Calculated properties

Zn₄InGaO₇ (P6₃/mmc, hexagonal)
functional: DFT (r2SCAN)
vibrational Helmholtz energy A_vib at 50 K: 62 meV per atom
vibrational Helmholtz energy A_vib at 100 K: 60 meV per atom
vibrational Helmholtz energy A_vib at 200 K: 50 meV per atom
vibrational Helmholtz energy A_vib at 298 K: 33 meV per atom
vibrational Helmholtz energy A_vib at 600 K: -57 meV per atom
vibrational Helmholtz energy A_vib at 1000 K: -233 meV per atom

CaHfSi₂O₇ (C2, monoclinic)
functional: DFT (r2SCAN)
vibrational Helmholtz energy A_vib at 50 K: 85 meV per atom
vibrational Helmholtz energy A_vib at 100 K: 84 meV per atom
vibrational Helmholtz energy A_vib at 200 K: 77 meV per atom
vibrational Helmholtz energy A_vib at 298 K: 63 meV per atom
vibrational Helmholtz energy A_vib at 600 K: -12 meV per atom
vibrational Helmholtz energy A_vib at 1000 K: -163 meV per atom

Ba₃Al(BO₃)₃ (R3̄, rhombohedral)
functional: DFT (r2SCAN)
vibrational Helmholtz energy A_vib at 50 K: 89 meV per atom
vibrational Helmholtz energy A_vib at 100 K: 87 meV per atom
vibrational Helmholtz energy A_vib at 200 K: 78 meV per atom
vibrational Helmholtz energy A_vib at 298 K: 63 meV per atom
vibrational Helmholtz energy A_vib at 600 K: -17 meV per atom
vibrational Helmholtz energy A_vib at 1000 K: -174 meV per atom

TlNdS2 (R-3m)
functional: r2SCAN+rVV10
vibrational Helmholtz energy A_vib at 50 K: 24 meV per atom
vibrational Helmholtz energy A_vib at 100 K: 18 meV per atom
vibrational Helmholtz energy A_vib at 200 K: -9 meV per atom
vibrational Helmholtz energy A_vib at 298 K: -46 meV per atom
vibrational Helmholtz energy A_vib at 600 K: -204 meV per atom
vibrational Helmholtz energy A_vib at 1000 K: -473 meV per atom

TlCuHfS3 (Cmcm)
functional: DFT (r2SCAN)
vibrational Helmholtz energy A_vib at 50 K: 30 meV per atom
vibrational Helmholtz energy A_vib at 100 K: 24 meV per atom
vibrational Helmholtz energy A_vib at 200 K: 1 meV per atom
vibrational Helmholtz energy A_vib at 298 K: -33 meV per atom
vibrational Helmholtz energy A_vib at 600 K: -180 meV per atom
vibrational Helmholtz energy A_vib at 1000 K: -433 meV per atom

Ti3Ni4Bi2Sb2 (I-42m)
functional: DFT (r2SCAN)
vibrational Helmholtz energy A_vib at 50 K: 34 meV per atom
vibrational Helmholtz energy A_vib at 100 K: 31 meV per atom
vibrational Helmholtz energy A_vib at 200 K: 14 meV per atom
vibrational Helmholtz energy A_vib at 298 K: -14 meV per atom
vibrational Helmholtz energy A_vib at 600 K: -141 meV per atom
vibrational Helmholtz energy A_vib at 1000 K: -368 meV per atom

TiAuAl (F4̄3m, cubic)
functional: DFT (r2SCAN)
vibrational Helmholtz energy A_vib at 50 K: 38 meV per atom
vibrational Helmholtz energy A_vib at 100 K: 36 meV per atom
vibrational Helmholtz energy A_vib at 200 K: 21 meV per atom
vibrational Helmholtz energy A_vib at 298 K: -5 meV per atom
vibrational Helmholtz energy A_vib at 600 K: -123 meV per atom
vibrational Helmholtz energy A_vib at 1000 K: -340 meV per atom

antimony pentafluoride (C2/c, monoclinic)
functional: r2SCAN+rVV10
vibrational Helmholtz energy A_vib at 50 K: 58 meV per atom
vibrational Helmholtz energy A_vib at 100 K: 55 meV per atom
vibrational Helmholtz energy A_vib at 200 K: 41 meV per atom
vibrational Helmholtz energy A_vib at 298 K: 19 meV per atom
vibrational Helmholtz energy A_vib at 600 K: -86 meV per atom
vibrational Helmholtz energy A_vib at 1000 K: -281 meV per atom

Li₂CrCl₄ (C2/c, monoclinic)
functional: r2SCAN+U
vibrational Helmholtz energy A_vib at 50 K: 36 meV per atom
vibrational Helmholtz energy A_vib at 100 K: 32 meV per atom
vibrational Helmholtz energy A_vib at 200 K: 16 meV per atom
vibrational Helmholtz energy A_vib at 298 K: -12 meV per atom
vibrational Helmholtz energy A_vib at 600 K: -137 meV per atom
vibrational Helmholtz energy A_vib at 1000 K: -362 meV per atom

tin(II) methylphosphonate (P2₁/c, monoclinic)
functional: r2SCAN+rVV10
vibrational Helmholtz energy A_vib at 50 K: 157 meV per atom
vibrational Helmholtz energy A_vib at 100 K: 155 meV per atom
vibrational Helmholtz energy A_vib at 200 K: 146 meV per atom
vibrational Helmholtz energy A_vib at 298 K: 132 meV per atom
vibrational Helmholtz energy A_vib at 600 K: 63 meV per atom
vibrational Helmholtz energy A_vib at 1000 K: -72 meV per atom

Gd₃CuGeS₇ (P6₃, hexagonal)
functional: DFT (r2SCAN)
vibrational Helmholtz energy A_vib at 50 K: 37 meV per atom
vibrational Helmholtz energy A_vib at 100 K: 33 meV per atom
vibrational Helmholtz energy A_vib at 200 K: 16 meV per atom
vibrational Helmholtz energy A_vib at 298 K: -11 meV per atom
vibrational Helmholtz energy A_vib at 600 K: -137 meV per atom
vibrational Helmholtz energy A_vib at 1000 K: -362 meV per atom

Y₃IrO₆ (R3̄, rhombohedral)
functional: DFT (r2SCAN)
vibrational Helmholtz energy A_vib at 50 K: 61 meV per atom
vibrational Helmholtz energy A_vib at 100 K: 60 meV per atom
vibrational Helmholtz energy A_vib at 200 K: 50 meV per atom
vibrational Helmholtz energy A_vib at 298 K: 33 meV per atom
vibrational Helmholtz energy A_vib at 600 K: -57 meV per atom
vibrational Helmholtz energy A_vib at 1000 K: -232 meV per atom

BaAgScSe₃ (P2₁/m, monoclinic)
functional: r2SCAN+rVV10
vibrational Helmholtz energy A_vib at 50 K: 23 meV per atom
vibrational Helmholtz energy A_vib at 100 K: 17 meV per atom
vibrational Helmholtz energy A_vib at 200 K: -8 meV per atom
vibrational Helmholtz energy A_vib at 298 K: -44 meV per atom
vibrational Helmholtz energy A_vib at 600 K: -200 meV per atom
vibrational Helmholtz energy A_vib at 1000 K: -466 meV per atom

BaSrSiO₄ (P2₁2₁2₁, orthorhombic)
functional: DFT (r2SCAN)
vibrational Helmholtz energy A_vib at 50 K: 67 meV per atom
vibrational Helmholtz energy A_vib at 100 K: 65 meV per atom
vibrational Helmholtz energy A_vib at 200 K: 53 meV per atom
vibrational Helmholtz energy A_vib at 298 K: 33 meV per atom
vibrational Helmholtz energy A_vib at 600 K: -64 meV per atom
vibrational Helmholtz energy A_vib at 1000 K: -247 meV per atom

YSn₂ (Cmcm, orthorhombic)
functional: DFT (r2SCAN)
vibrational Helmholtz energy A_vib at 50 K: 20 meV per atom
vibrational Helmholtz energy A_vib at 100 K: 13 meV per atom
vibrational Helmholtz energy A_vib at 200 K: -14 meV per atom
vibrational Helmholtz energy A_vib at 298 K: -52 meV per atom
vibrational Helmholtz energy A_vib at 600 K: -215 meV per atom
vibrational Helmholtz energy A_vib at 1000 K: -491 meV per atom

SnNbMoO₆ (P4₂nm, tetragonal)
functional: r2SCAN+U
vibrational Helmholtz energy A_vib at 50 K: 69 meV per atom
vibrational Helmholtz energy A_vib at 100 K: 68 meV per atom
vibrational Helmholtz energy A_vib at 200 K: 61 meV per atom
vibrational Helmholtz energy A_vib at 298 K: 46 meV per atom
vibrational Helmholtz energy A_vib at 600 K: -34 meV per atom
vibrational Helmholtz energy A_vib at 1000 K: -196 meV per atom